Calculated properties

At the r2SCAN+U+rVV10 level, triclinic vanadium(III) bromide [P-1] shows an exfoliation energy of 13.1 meV/Å², an energy of exfoliation of 58 meV per atom, a monolayer ionization potential of 6.74 eV, an electron affinity E_EA of the free-standing monolayer of 5.56 eV and a net magnetic moment of the monolayer of 2 μB per formula unit.

According to r2SCAN, the (100) surface of CuP2 [P21/c] (ending in Cu over P) has a tensile surface stress τ averaged over in-plane directions of -0.8 N/m.

At the r2SCAN level, tetragonal Fe5VSi4 [P4/mmm] shows a main component V_zz of the EFG tensor at V of 3.17 ×10²¹ V/m², a V-site field-gradient asymmetry parameter of 0.04, a V NQCC (absolute value) of 3.98 MHz and a highest zero-field quadrupole resonance frequency of the V nuclei of 0.853 MHz.

According to r2SCAN, tetragonal Pt2Fe [I4/mmm] has an elongation of the equilibrium crystal habit of 1, a flatness of the Wulff polyhedron of 1.27, a percentage area of the main crystallographic form in the equilibrium habit of 48 %, an average surface energy of the equilibrium crystal shape of 1.88 J/m², an E_f of a 5 nm nanoparticle of -0.090 eV per atom and an equilibrium morphology sphericity of 0.93.

At the r2SCAN+rVV10 level, r-BN [R3m] (+1% uniaxial strain along [11-20]) shows a lattice parameter a of 2.504 Å, a c lattice constant of 9.682 Å, a mass density of 2.337 g/cm3, an average nearest-neighbour interatomic distance of 1.445 Å, a minimum distance from N to its nearest neighbors of 1.445 Å and a longest center-to-vertex distance in the N coordination polyhedron of 1.453 Å. As measured, unstrained BN (r-BN, R3m) has a = 2.504, c = 10 Å (298 K, X-ray structural analysis). As measured, unstrained BN (rhombohedral, R3m) has a density of 2.25 g/cm³.

At the r2SCAN level, monoclinic TlUO8HSe2 [P21/c] shows a mean atomic volume of 16.6 Å³ per atom.

According to r2SCAN, TlBS2 [R-3m] (at 600 K) has a κ_lat (a axis) of 0.79 W/(m·K), a κ_L along b of 0.79 W/(m·K) and a κ_ph ∥ c of 0.21 W/(m·K).

At the r2SCAN level, tetragonal AuTi2ZrO [P4/mmm] shows a formation energy per atom of -1.40 eV per atom.

At the HSE06 level, MgSc2GeN4 [I-42m] (-1.5% uniaxial strain along [100]) shows a mean atomic volume of 13.1 Å³ per atom.

At the r2SCAN level, monoclinic VSr2N3 [C2/c] shows a formation energy per atom of -1.35 eV per atom.

According to r2SCAN, rhombohedral TiScN2 [R-3m] (spin-orbit: if heavy) has a phonon-limited resistivity at 300 K along the most conductive direction (r2SCAN, with any spin-orbit correction) of 14.39 micro-ohm cm, a resistivity anisotropy ρ_max/ρ_min (r2SCAN, with any spin-orbit correction) of 1.06, a phonon contribution to the resistivity at 77 K from Ziman's formula with the r2SCAN functional and any spin-orbit coupling (SOC) correction of 0.72 micro-ohm cm, a relative temperature coefficient of the electron-phonon resistivity, d(ln ρ)/dT, at 300 K of 0.490 % per K, a Drude relaxation time at 300 K (r2SCAN, with any spin-orbit correction) of 9.9 fs and an unscreened free-carrier plasma energy (r2SCAN meta-GGA, any SOC correction included) of 5.74 eV.

According to r2SCAN+U, monoclinic Co4CaO8 [C2/m] has an average atomic basin volume of calcium from Bader analysis of 11.9 Å3, an average atomic basin volume of cobalt from Bader analysis of 6.8 Å3 and an average atomic basin volume of oxygen from Bader analysis of 10.0 Å3.

According to r2SCAN+U shifted to the HSE06 gap, monoclinic VSi2O6 [C2/c] has a refractive index extrapolated to infinite wavelength of 1.86, a clamped-ion dielectric permittivity ε(∞) of 3.46, an index of refraction at 589 nm of 1.93, a long-wavelength refractive-index anisotropy of 0.087, a birefringence (λ = 589 nm) of 0.103 and a photon energy hν at the 1 per micron onset of direct absorption of 2.65 eV.

At the HSE06 level, LiNbO2 [P63/mmc] (-3% uniaxial strain along [11-20]) shows a computed E_g of 2.21 eV.

According to r2SCAN, Hf2InC [R-3m] (remark: metallic, and in good metals electrons carry most of the heat) has an electronic part of the thermal conductivity at 300 K derived from the electrical resistivity via the W–F law of 59 W/(m·K), a bulk-to-shear modulus ratio of 1.45, a v_l of 4.79 km s⁻¹, a transverse wave speed c_T of 2.87 km s⁻¹, an average sound speed v_avg of 3.17 km s⁻¹, a Debye temperature θ_D of 363 K and a minimum lattice thermal conductivity of 0.87 W/(m·K). As measured, Hf2InC (211 MAX phase, P63/mmc) has a Debye temperature of 330 K (calorimetric).

At the PBEsol level, NaLiZrF6 [P312] shows a mean atomic volume of 12.5 Å³ per atom.

According to r2SCAN, orthorhombic Ga8Cu3Ni2 [Cmmm] has a number of electrons in occupied 4p states per Ga atom of 2.2 and a normalized first moment of the occupied Ga 4p projected density of states about E_F of -4.11 eV.

At the r2SCAN level, orthorhombic Pd2Ba2Si [Fdd2] (remark: metallic, and in good metals electrons carry most of the heat) shows a bulk-to-shear modulus ratio of 2.87, a v_l of 3.27 km s⁻¹, a transverse wave speed c_T of 1.60 km s⁻¹, an average sound speed v_avg of 1.79 km s⁻¹, a Debye temperature θ_D of 180 K and a minimum lattice thermal conductivity of 0.41 W/(m·K).

At the PBEsol level, hexagonal Ni3Ta [P63/mmc] shows a near-Fermi-level density of states (DOS, window half-width ≈ 0.2 eV) of 0.509 states/eV per atom, a Hill shear modulus of 105.5 GPa, a modulus of elasticity (Hill average) of 277.0 GPa, a stiffness matrix element C11 of 429.1 GPa, a stiffness matrix element C12 of 171.7 GPa and a stiffness matrix element C13 of 148.6 GPa.

According to r2SCAN, orthorhombic IrSc3O [Cmcm] has a D(E_F) with spin-orbit interaction of 0.65 per eV per atom and a cohesive energy E_c including the spin-orbit interaction of 6.03 eV per atom.

At the r2SCAN level, TiGeO4 [I-4m2] (remark: without LO-TO splitting) shows a highest optical phonon frequency at Γ of 762 cm⁻¹.

According to PBEsol, rhombohedral CuIrBa2 [R3m] (-1.5% biaxial strain in the (0001) plane) has a lowest optical-branch frequency at the BZ center (negative for an imaginary mode) of 58.89 cm⁻¹.

According to r2SCAN, trigonal Ru2SrO6 [P-31m] (at 600 K) has a median group velocity v_g of the heat carriers in the most thermally resistive direction of 1.6 km s⁻¹ and a median lifetime of phonons carrying heat along the worst-conducting direction of 4.7 ps.

At the r2SCAN level, tetragonal Sc5Si4 [P41212] shows a mean energy for a set of vacant lattice sites of 1.63 eV.